Simulation summary

We ran r2SCAN+rVV10 on CsSb₄Cl₁₃ in I-4 and found that its zz component of the Cs electric-field-gradient tensor in its principal axis system is -6.21 ×10²¹ V/m², its asymmetry parameter η of the Cs EFG tensor is 0.00, its magnitude of the Cs quadrupole coupling constant is 0.515 MHz, its highest-frequency Cs NQR line is 0.110 MHz, its zz component of the Sb electric-field-gradient tensor in its principal axis system is -24.4 ×10²¹ V/m² and its asymmetry parameter η of the Sb EFG tensor is 0.21.
When Y2RhAuC in P4/mmm is calculated with r2SCAN meta-GGA, the zz component of the Y electric-field-gradient tensor in its principal axis system is -14.1 ×10²¹ V/m², the asymmetry parameter η of the Y EFG tensor is 0.35, the zz component of the Rh electric-field-gradient tensor in its principal axis system is -22.0 ×10²¹ V/m², the asymmetry parameter η of the Rh EFG tensor is 0.00, the zz component of the C electric-field-gradient tensor in its principal axis system is -2.92 ×10²¹ V/m² and the asymmetry parameter η of the C EFG tensor is 0.00.
When Sr₄AgSn in C2/c is calculated with r2SCAN meta-GGA, the zz component of the Ag electric-field-gradient tensor in its principal axis system is 8.82 ×10²¹ V/m², the asymmetry parameter η of the Ag EFG tensor is 0.04, the zz component of the Sn electric-field-gradient tensor in its principal axis system is 7.63 ×10²¹ V/m² and the asymmetry parameter η of the Sn EFG tensor is 0.02.
When Ti₂Pd₃In in P-3m1 is calculated with r2SCAN meta-GGA, the zz component of the In electric-field-gradient tensor in its principal axis system is -0.93 ×10²¹ V/m², the asymmetry parameter η of the In EFG tensor is 0.00, the magnitude of the In quadrupole coupling constant is 17.3 MHz and the highest-frequency In NQR line is 2.89 MHz.
We ran r2SCAN+U on NaNi2CoO6 in C2/m and found that its zz component of the Na electric-field-gradient tensor in its principal axis system is -0.84 ×10²¹ V/m², its asymmetry parameter η of the Na EFG tensor is 0.08, its magnitude of the Na quadrupole coupling constant is 2.12 MHz, its highest-frequency Na NQR line is 1.06 MHz, its zz component of the Ni electric-field-gradient tensor in its principal axis system is -1.07 ×10²¹ V/m² and its asymmetry parameter η of the Ni EFG tensor is 0.45.
When W2MoAl in P42/mmc is calculated with r2SCAN meta-GGA, the zz component of the W electric-field-gradient tensor in its principal axis system is 7.08 ×10²¹ V/m², the asymmetry parameter η of the W EFG tensor is 0.57, the zz component of the Mo electric-field-gradient tensor in its principal axis system is 8.81 ×10²¹ V/m², the asymmetry parameter η of the Mo EFG tensor is 0.00, the magnitude of the Mo quadrupole coupling constant is 4.69 MHz and the highest-frequency Mo NQR line is 1.41 MHz.
When Ta₂RuB₂ in P4/mnc is calculated with r2SCAN meta-GGA, the zz component of the Ta electric-field-gradient tensor in its principal axis system is -9.42 ×10²¹ V/m², the asymmetry parameter η of the Ta EFG tensor is 0.51, the magnitude of the Ta quadrupole coupling constant is 722 MHz, the highest-frequency Ta NQR line is 151 MHz, the zz component of the Ru electric-field-gradient tensor in its principal axis system is -4.72 ×10²¹ V/m² and the asymmetry parameter η of the Ru EFG tensor is 0.00.
We ran r2SCAN meta-GGA on La₂Co₃Al₉ in C2/c and found that its zz component of the La electric-field-gradient tensor in its principal axis system is 1.04 ×10²¹ V/m², its asymmetry parameter η of the La EFG tensor is 0.48, its magnitude of the La quadrupole coupling constant is 5.17 MHz and its highest-frequency La NQR line is 1.08 MHz.
We ran r2SCAN+rVV10 on La₂YZnTe₅ in Cmc2₁ and found that its zz component of the Y electric-field-gradient tensor in its principal axis system is -0.91 ×10²¹ V/m², its asymmetry parameter η of the Y EFG tensor is 0.29, its zz component of the Zn electric-field-gradient tensor in its principal axis system is 3.35 ×10²¹ V/m², its asymmetry parameter η of the Zn EFG tensor is 0.37, its magnitude of the Zn quadrupole coupling constant is 9.89 MHz and its highest-frequency Zn NQR line is 2.89 MHz.
We ran r2SCAN meta-GGA on CaAg₃ in P6₃/mmc and found that its zz component of the Ca electric-field-gradient tensor in its principal axis system is -0.28 ×10²¹ V/m², its asymmetry parameter η of the Ca EFG tensor is 0.00, its magnitude of the Ca quadrupole coupling constant is 0.273 MHz, its highest-frequency Ca NQR line is 0.058 MHz, its zz component of the Ag electric-field-gradient tensor in its principal axis system is 3.08 ×10²¹ V/m² and its asymmetry parameter η of the Ag EFG tensor is 0.40.
When C₈H₄N₂ in Pmn2₁ is calculated with r2SCAN+rVV10, the zz component of the N electric-field-gradient tensor in its principal axis system is -8.14 ×10²¹ V/m², the asymmetry parameter η of the N EFG tensor is 0.13, the magnitude of the N quadrupole coupling constant is 4.02 MHz and the highest-frequency N NQR line is 3.15 MHz.
We ran r2SCAN+rVV10 on U(HPO₃)₂ in P-3m1 and found that its zz component of the H electric-field-gradient tensor in its principal axis system is 1.72 ×10²¹ V/m², its asymmetry parameter η of the H EFG tensor is 0.00, its magnitude of the H quadrupole coupling constant is 0.119 MHz, its highest-frequency H NQR line is 0.089 MHz, its zz component of the P electric-field-gradient tensor in its principal axis system is -2.64 ×10²¹ V/m² and its asymmetry parameter η of the P EFG tensor is 0.11.
We ran r2SCAN meta-GGA on Sr₂Rh₂Ga in C2/c and found that its zz component of the Sr electric-field-gradient tensor in its principal axis system is 8.16 ×10²¹ V/m², its asymmetry parameter η of the Sr EFG tensor is 0.89, its magnitude of the Sr quadrupole coupling constant is 60.1 MHz, its highest-frequency Sr NQR line is 9.34 MHz, its zz component of the Rh electric-field-gradient tensor in its principal axis system is -9.81 ×10²¹ V/m² and its asymmetry parameter η of the Rh EFG tensor is 0.09.
When C₁₅H₁₄InNOS in P-1 is calculated with r2SCAN+rVV10, the zz component of the N electric-field-gradient tensor in its principal axis system is -5.35 ×10²¹ V/m², the asymmetry parameter η of the N EFG tensor is 0.59, the magnitude of the N quadrupole coupling constant is 2.64 MHz, the highest-frequency N NQR line is 2.37 MHz, the zz component of the In electric-field-gradient tensor in its principal axis system is -41.6 ×10²¹ V/m² and the asymmetry parameter η of the In EFG tensor is 0.33.
When CuAuGa4 in P4/mmm is calculated with r2SCAN meta-GGA, the zz component of the Ga electric-field-gradient tensor in its principal axis system is 2.29 ×10²¹ V/m², the asymmetry parameter η of the Ga EFG tensor is 0.58, the magnitude of the Ga quadrupole coupling constant is 9.46 MHz and the highest-frequency Ga NQR line is 4.99 MHz.
When Na2FeTcF8 in Cmmm is calculated with r2SCAN+U, the zz component of the Tc electric-field-gradient tensor in its principal axis system is 5.12 ×10²¹ V/m², the asymmetry parameter η of the Tc EFG tensor is 0.68, the magnitude of the Tc quadrupole coupling constant is 16.0 MHz and the highest-frequency Tc NQR line is 2.56 MHz.
When SrAg₄Si₂ in Cmmm is calculated with r2SCAN meta-GGA, the zz component of the Sr electric-field-gradient tensor in its principal axis system is 0.85 ×10²¹ V/m², the asymmetry parameter η of the Sr EFG tensor is 0.57, the magnitude of the Sr quadrupole coupling constant is 6.26 MHz, the highest-frequency Sr NQR line is 1.01 MHz, the zz component of the Si electric-field-gradient tensor in its principal axis system is 2.04 ×10²¹ V/m² and the asymmetry parameter η of the Si EFG tensor is 0.07.
When Rb₅GaI₆ in C2/m is calculated with r2SCAN+rVV10, the zz component of the Ga electric-field-gradient tensor in its principal axis system is -0.057 ×10²¹ V/m², the asymmetry parameter η of the Ga EFG tensor is 0.13, the magnitude of the Ga quadrupole coupling constant is 0.234 MHz and the highest-frequency Ga NQR line is 0.117 MHz.
When Mn₈Si in Fmm2 is calculated with r2SCAN meta-GGA, the zz component of the Si electric-field-gradient tensor in its principal axis system is -0.61 ×10²¹ V/m² and the asymmetry parameter η of the Si EFG tensor is 0.88.
We ran r2SCAN meta-GGA on Pt₇InGe₂Bi₂ in I4/mmm and found that its zz component of the In electric-field-gradient tensor in its principal axis system is 0.84 ×10²¹ V/m², its asymmetry parameter η of the In EFG tensor is 0.00, its magnitude of the In quadrupole coupling constant is 15.7 MHz, its highest-frequency In NQR line is 2.62 MHz, its zz component of the Ge electric-field-gradient tensor in its principal axis system is -9.05 ×10²¹ V/m² and its asymmetry parameter η of the Ge EFG tensor is 0.00.
When LaNiPoO₆ in C2 is calculated with r2SCAN+U, the zz component of the La electric-field-gradient tensor in its principal axis system is -11.6 ×10²¹ V/m², the asymmetry parameter η of the La EFG tensor is 0.31, the magnitude of the La quadrupole coupling constant is 57.6 MHz, the highest-frequency La NQR line is 12.2 MHz, the zz component of the Ni electric-field-gradient tensor in its principal axis system is -5.53 ×10²¹ V/m² and the asymmetry parameter η of the Ni EFG tensor is 0.06.
When Sc2Nb3Ge4 in Pnma is calculated with r2SCAN meta-GGA, the zz component of the Sc electric-field-gradient tensor in its principal axis system is -0.94 ×10²¹ V/m², the asymmetry parameter η of the Sc EFG tensor is 0.71, the magnitude of the Sc quadrupole coupling constant is 5.02 MHz and the highest-frequency Sc NQR line is 1.02 MHz.
When Ca₃Ag₂AuIn₃ in P-62m is calculated with r2SCAN meta-GGA, the zz component of the Ca electric-field-gradient tensor in its principal axis system is 0.25 ×10²¹ V/m², the asymmetry parameter η of the Ca EFG tensor is 0.31, the magnitude of the Ca quadrupole coupling constant is 0.244 MHz, the highest-frequency Ca NQR line is 0.052 MHz, the zz component of the Ag electric-field-gradient tensor in its principal axis system is 11.8 ×10²¹ V/m² and the asymmetry parameter η of the Ag EFG tensor is 0.00.
When K₂Y₄Sn₂S₁₁ in P4/ncc is calculated with r2SCAN+rVV10, the zz component of the Y electric-field-gradient tensor in its principal axis system is -2.71 ×10²¹ V/m², the asymmetry parameter η of the Y EFG tensor is 0.70, the zz component of the Sn electric-field-gradient tensor in its principal axis system is 7.39 ×10²¹ V/m² and the asymmetry parameter η of the Sn EFG tensor is 0.62.
We ran r2SCAN meta-GGA on LaCoPdSi2 in I-4m2 and found that its zz component of the La electric-field-gradient tensor in its principal axis system is -1.82 ×10²¹ V/m², its asymmetry parameter η of the La EFG tensor is 0.04, its magnitude of the La quadrupole coupling constant is 9.07 MHz, its highest-frequency La NQR line is 1.94 MHz, its zz component of the Co electric-field-gradient tensor in its principal axis system is -1.71 ×10²¹ V/m² and its asymmetry parameter η of the Co EFG tensor is 0.02.
When CaMg₆Ga in Amm2 is calculated with r2SCAN meta-GGA, the zz component of the Ca electric-field-gradient tensor in its principal axis system is 1.37 ×10²¹ V/m², the asymmetry parameter η of the Ca EFG tensor is 0.38, the magnitude of the Ca quadrupole coupling constant is 1.35 MHz, the highest-frequency Ca NQR line is 0.285 MHz, the zz component of the Ga electric-field-gradient tensor in its principal axis system is -6.45 ×10²¹ V/m² and the asymmetry parameter η of the Ga EFG tensor is 0.55.
We ran r2SCAN meta-GGA on AgIn3Ga in Cmce and found that its zz component of the Ag electric-field-gradient tensor in its principal axis system is -4.08 ×10²¹ V/m², its asymmetry parameter η of the Ag EFG tensor is 0.23, its zz component of the Ga electric-field-gradient tensor in its principal axis system is 4.88 ×10²¹ V/m², its asymmetry parameter η of the Ga EFG tensor is 0.90, its magnitude of the Ga quadrupole coupling constant is 20.2 MHz and its highest-frequency Ga NQR line is 11.4 MHz.
We ran r2SCAN+rVV10 on Fr₂RbTaPo₄ in I-42m and found that its zz component of the Fr electric-field-gradient tensor in its principal axis system is -21.4 ×10²¹ V/m², its asymmetry parameter η of the Fr EFG tensor is 0.37, its zz component of the Rb electric-field-gradient tensor in its principal axis system is -5.20 ×10²¹ V/m², its asymmetry parameter η of the Rb EFG tensor is 0.00, its magnitude of the Rb quadrupole coupling constant is 16.8 MHz and its highest-frequency Rb NQR line is 8.40 MHz.
We ran r2SCAN meta-GGA on Nd2MgCu2 in P4/mbm and found that its zz component of the Mg electric-field-gradient tensor in its principal axis system is 0.83 ×10²¹ V/m², its asymmetry parameter η of the Mg EFG tensor is 0.00, its magnitude of the Mg quadrupole coupling constant is 3.98 MHz, its highest-frequency Mg NQR line is 1.19 MHz, its zz component of the Cu electric-field-gradient tensor in its principal axis system is 4.46 ×10²¹ V/m² and its asymmetry parameter η of the Cu EFG tensor is 0.43.
We ran r2SCAN meta-GGA on Au₂PdAl in P4/mmm and found that its zz component of the Pd electric-field-gradient tensor in its principal axis system is -5.84 ×10²¹ V/m², its asymmetry parameter η of the Pd EFG tensor is 0.00, its magnitude of the Pd quadrupole coupling constant is 93.2 MHz, its highest-frequency Pd NQR line is 28.0 MHz, its zz component of the Al electric-field-gradient tensor in its principal axis system is 0.44 ×10²¹ V/m² and its asymmetry parameter η of the Al EFG tensor is 0.00.
We ran r2SCAN meta-GGA on SrPd3Ge in Imma and found that its zz component of the Sr electric-field-gradient tensor in its principal axis system is 1.30 ×10²¹ V/m², its asymmetry parameter η of the Sr EFG tensor is 0.16, its magnitude of the Sr quadrupole coupling constant is 9.58 MHz, its highest-frequency Sr NQR line is 1.59 MHz, its zz component of the Ge electric-field-gradient tensor in its principal axis system is -12.1 ×10²¹ V/m² and its asymmetry parameter η of the Ge EFG tensor is 0.06.
When AuGeP in R3m is calculated with r2SCAN meta-GGA, the zz component of the Ge electric-field-gradient tensor in its principal axis system is -11.8 ×10²¹ V/m², the asymmetry parameter η of the Ge EFG tensor is 0.00, the magnitude of the Ge quadrupole coupling constant is 55.9 MHz, the highest-frequency Ge NQR line is 9.32 MHz, the zz component of the P electric-field-gradient tensor in its principal axis system is -2.74 ×10²¹ V/m² and the asymmetry parameter η of the P EFG tensor is 0.00.